C₉H₆N₂O₂S (space group P1̄, No. 2) by r2SCAN+rVV10 => unit-cell volume 418.8 Å³, number of formula units Z 2, volume per atom 10.47 Å³
CsAu₃Se₂ (space group P3̄m1, No. 164) by rMS-RPBEl => unit-cell volume 234.0 Å³, number of atoms in the cell 6
SnSSe (space group P3m1, No. 156) by rVV10 => unit-cell volume (9 atoms) 227.4 Å³, volume per atom 25.27 Å³
Ca2Ni3Si5 (space group Ibam) by DFT-r2SCAN => unit-cell volume (40 atoms) 605.6 Å³
Rb₃Br₂Cl (space group I4/mmm, No. 139) by r2SCAN+rVV10 => unit-cell volume 462.0 Å³, number of atoms in the cell 12, volume per atom 38.50 Å³
ZrCuIn₂ (space group P4/mmm, No. 123) by DFT-r2SCAN => unit-cell volume (4 atoms) 77.52 Å³
ZnBe₃Se₄ (space group Cm, No. 8) by r2SCAN+rVV10 => unit-cell volume 293.4 Å³, number of formula units Z 2
Ba₂YAuO₆ (space group Fm3̄m, No. 225) by DFT-PBEsol => unit-cell volume (40 atoms) 578.2 Å³